Q: What does r²SCAN give for YMgNi₂Ga₂ (space group P3̄m1)?
A: The n(Y 4d) per atom summed over filled states is 2.0, the band center ε_4d − EF of occupied Y states is -2.23 eV, the n(Ni 3d) per atom summed over filled states is 8.9, the band center ε_3d − EF of occupied Ni states is -1.82 eV, the n(Ga 4s) per atom summed over filled states is 1.3 and the band center ε_4s − EF of occupied Ga states is -6.78 eV.

Q: What does r²SCAN give for La2Ir4CuGe3 (space group P-4m2)?
A: The n(Cu 3d) per atom summed over filled states is 9.7, the band center ε_3d − EF of occupied Cu states is -2.95 eV, the n(Ge 4s) per atom summed over filled states is 1.4, the band center ε_4s − EF of occupied Ge states is -9.53 eV, the n(Ge 4p) per atom summed over filled states is 2.8 and the band center ε_4p − EF of occupied Ge states is -4.08 eV.

Task: estimate the r²SCAN result for TiMo₅Ga₂ (space group P4̄m2).
Answer: n(Ga 4p) per atom summed over filled states 2.4 and band center ε_4p − EF of occupied Ga states -3.01 eV

Q: What does r²SCAN give for Ca₂Cu₃InGa₄ (space group P4̄m2)?
A: The n(Ga 4s) per atom summed over filled states is 1.3, the band center ε_4s − EF of occupied Ga states is -6.30 eV, the n(Ga 4p) per atom summed over filled states is 2.6 and the band center ε_4p − EF of occupied Ga states is -2.67 eV.

Q: What does r²SCAN give for Ca₂NbIr₃ (space group P6₃/mmc)?
A: The n(Nb 4d) per atom summed over filled states is 4.3, the band center ε_4d − EF of occupied Nb states is -2.72 eV, the n(Ir 5d) per atom summed over filled states is 8.2 and the band center ε_5d − EF of occupied Ir states is -2.69 eV.

Task: estimate the r²SCAN+rVV10 result for RbKZn₂AsP (space group P3m1).
Answer: n(Rb 4p) per atom summed over filled states 6.0, rubidium 4p band centre (filled states only, valence band top at zero) -12.12 eV, n(K 3p) per atom summed over filled states 6.0, potassium 3p band centre (filled states only, valence band top at zero) -14.55 eV, n(Zn 3d) per atom summed over filled states 10 and zinc 3d band centre (filled states only, valence band top at zero) -7.23 eV

Q: What does r²SCAN give for AuSb(PO₄)₂ (space group C2/m)?
A: The n(P 3p) per atom summed over filled states is 1.0, the phosphorus 3p band centre (filled states only, valence band top at zero) is -6.91 eV, the n(O 2p) per atom summed over filled states is 4.9 and the oxygen 2p band centre (filled states only, valence band top at zero) is -4.61 eV.

Q: What does r²SCAN+rVV10 give for TlAgHgTe₂ (space group C2/m)?
A: The n(Tl 6s) per atom summed over filled states is 1.9, the thallium 6s band centre (filled states only, valence band top at zero) is -5.17 eV, the n(Tl 6p) per atom summed over filled states is 1.2, the n(Ag 4d) per atom summed over filled states is 9.9, the silver 4d band centre (filled states only, valence band top at zero) is -4.08 eV and the n(Hg 5d) per atom summed over filled states is 9.9.

Task: estimate the r²SCAN+rVV10 result for Hf₂TiSe₆ (space group C2/m).
Answer: n(Hf 5d) per atom summed over filled states 2.7, n(Ti 3d) per atom summed over filled states 2.6, titanium 3d band centre (filled states only, valence band top at zero) -2.93 eV, n(Se 4p) per atom summed over filled states 4.5 and selenium 4p band centre (filled states only, valence band top at zero) -2.80 eV

Task: estimate the r²SCAN result for NbRh₃Sn₂ (space group Imma).
Answer: n(Nb 4d) per atom summed over filled states 4.1, band center ε_4d − EF of occupied Nb states -2.34 eV, n(Rh 4d) per atom summed over filled states 8.4, band center ε_4d − EF of occupied Rh states -2.95 eV, n(Sn 5s) per atom summed over filled states 1.3 and band center ε_5s − EF of occupied Sn states -8.70 eV

Q: What does r²SCAN+rVV10 give for CeAgTeSe (space group R3̄m)?
A: The n(Ag 4d) per atom summed over filled states is 9.9, the silver 4d band centre (filled states only, valence band top at zero) is -4.52 eV, the n(Ce 5d) per atom summed over filled states is 1.8, the n(Ce 4f) per atom summed over filled states is 1.2, the cerium 4f band centre (filled states only, valence band top at zero) is -0.33 eV and the n(Te 5s) per atom summed over filled states is 1.7.

Q: What does r²SCAN give for RbNaOs₂O₈ (space group C2/m)?
A: The n(Rb 4p) per atom summed over filled states is 6.0, the rubidium 4p band centre (filled states only, valence band top at zero) is -10.99 eV, the n(Os 5d) per atom summed over filled states is 4.8, the osmium 5d band centre (filled states only, valence band top at zero) is -7.53 eV, the n(O 2p) per atom summed over filled states is 4.7 and the oxygen 2p band centre (filled states only, valence band top at zero) is -5.03 eV.

Q: What does r²SCAN give for Y₆Pt₂Sn (space group Immm)?
A: The n(Sn 5p) per atom summed over filled states is 3.2 and the band center ε_5p − EF of occupied Sn states is -2.45 eV.

Task: estimate the r²SCAN+rVV10 result for Na₆PbBr₈ (space group Fm3̄m).
Answer: n(Pb 6s) per atom summed over filled states 2.0, lead 6s band centre (filled states only, valence band top at zero) -6.28 eV, n(Pb 6p) per atom summed over filled states 1.5, n(Br 4p) per atom summed over filled states 5.6 and bromine 4p band centre (filled states only, valence band top at zero) -1.73 eV

Q: What does r²SCAN+rVV10 give for TlNpSe₂F (space group P2₁/m)?
A: The n(Tl 6s) per atom summed over filled states is 1.9, the thallium 6s band centre (filled states only, valence band top at zero) is -3.74 eV, the n(Tl 6p) per atom summed over filled states is 0.7, the thallium 6p band centre (filled states only, valence band top at zero) is -3.07 eV, the n(Np 6d) per atom summed over filled states is 1.9 and the neptunium 6d band centre (filled states only, valence band top at zero) is -2.88 eV.

Task: estimate the r²SCAN result for Sr₃O₂(SO₄) (space group Cmc2₁).
Answer: n(S 3p) per atom summed over filled states 1.2, sulfur 3p band centre (filled states only, valence band top at zero) -8.51 eV, n(O 2p) per atom summed over filled states 5.1 and oxygen 2p band centre (filled states only, valence band top at zero) -3.57 eV

Task: estimate the r²SCAN result for DyPN₂ (space group Pmmn).
Answer: n(Dy 5d) per atom summed over filled states 1.4, dysprosium 5d band centre (filled states only, valence band top at zero) -3.59 eV, n(P 3p) per atom summed over filled states 2.1, phosphorus 3p band centre (filled states only, valence band top at zero) -4.37 eV, n(N 2p) per atom summed over filled states 4.2 and nitrogen 2p band centre (filled states only, valence band top at zero) -3.28 eV

Task: estimate the r²SCAN result for SrAu₂Si (space group Cmcm).
Answer: n(Au 5d) per atom summed over filled states 9.7, band center ε_5d − EF of occupied Au states -4.94 eV, n(Si 3p) per atom summed over filled states 3.3 and band center ε_3p − EF of occupied Si states -3.57 eV

Task: estimate the r²SCAN+U result for Cu₂Mg₃(AsO₄)₃ (space group C2/c).
Answer: n(Cu 3d) per atom summed over filled states 9.5, copper 3d band centre (filled states only, valence band top at zero) -2.90 eV, n(As 4s) per atom summed over filled states 0.5, arsenic 4s band centre (filled states only, valence band top at zero) -9.97 eV, n(As 4p) per atom summed over filled states 1.2 and arsenic 4p band centre (filled states only, valence band top at zero) -6.24 eV

Q: What does r²SCAN give for Tb₂CoGa₈ (space group P4/mmm)?
A: The n(Tb 5d) per atom summed over filled states is 2.6, the band center ε_5d − EF of occupied Tb states is -2.91 eV, the n(Co 3d) per atom summed over filled states is 8.0, the band center ε_3d − EF of occupied Co states is -1.80 eV, the n(Ga 4s) per atom summed over filled states is 1.1 and the band center ε_4s − EF of occupied Ga states is -6.42 eV.

Q: What does r²SCAN give for NiZnGe (space group P4/nmm)?
A: The n(Ni 3d) per atom summed over filled states is 8.9, the band center ε_3d − EF of occupied Ni states is -2.19 eV, the n(Zn 3d) per atom summed over filled states is 10, the band center ε_3d − EF of occupied Zn states is -7.51 eV, the n(Ge 4s) per atom summed over filled states is 1.7 and the band center ε_4s − EF of occupied Ge states is -8.99 eV.

Q: What does r²SCAN give for Ba2ThIrO6 (space group Fm-3m)?
A: The n(Ir 5d) per atom summed over filled states is 6.6, the band center ε_5d − EF of occupied Ir states is -3.41 eV, the n(O 2p) per atom summed over filled states is 4.9 and the band center ε_2p − EF of occupied O states is -3.78 eV.

Task: estimate the r²SCAN+rVV10 result for Ba₃In₂P₄ (space group C2/c).
Answer: n(Ba 5p) per atom summed over filled states 6.0, barium 5p band centre (filled states only, valence band top at zero) -13.16 eV, n(In 5s) per atom summed over filled states 1.0, indium 5s band centre (filled states only, valence band top at zero) -6.11 eV, n(In 5p) per atom summed over filled states 1.9 and n(P 3p) per atom summed over filled states 4.4

Task: estimate the r²SCAN result for LiMg₆ScO₈ (space group P4/mmm).
Answer: n(Sc 3d) per atom summed over filled states 1.3, scandium 3d band centre (filled states only, valence band top at zero) -2.79 eV, n(O 2p) per atom summed over filled states 5.4 and oxygen 2p band centre (filled states only, valence band top at zero) -1.95 eV